Computed values

Formula  Space group  Case  Method  Remark  Result
F-43m ErNiSb(100) on P4/nmm LaOF(001)  -  -  r2SCAN+rVV10 with HSE06 band edges  4f levels left out  Ev(ErNiSb) - Ev(LaOF) 4.07 eV; Ec(ErNiSb) - Ec(LaOF) -1.93 eV
C₅H₆ClN₃O  P2₁/c, no. 14  -  r2SCAN+rVV10  -  occupation n_2p per C atom 2.4; centroid of the occupied C 2p PDOS (E_VBM = 0) -5.95 eV; occupation n_1s per H atom 0.6; centroid of the occupied H 1s PDOS (E_VBM = 0) -6.36 eV; occupation n_2p per O atom 4.1; centroid of the occupied O 2p PDOS (E_VBM = 0) -5.03 eV
HgGa4Sb4Te  R3m  Ga on Hg's site, in the growth that favours it most  r2SCAN+rVV10 with HSE06 band edges  -  defect formation energy at the valence band maximum (q = +1) -0.22 eV; defect formation energy at the valence band maximum (q = 0) 0.35 eV; defect formation energy at the valence band maximum (q = -1) 1.68 eV
SrLaCuGe₃  Fmmm, no. 69  -  r2SCAN  metallic, and in good metals electrons carry most of the heat  ratio of bulk to shear moduli (K/G) 1.41; longitudinal sound velocity 4.73 km/s; transverse acoustic velocity 2.85 km/s; vm 3.15 km/s; Debye characteristic temperature 329 K; κL,min 0.72 W m-1 K-1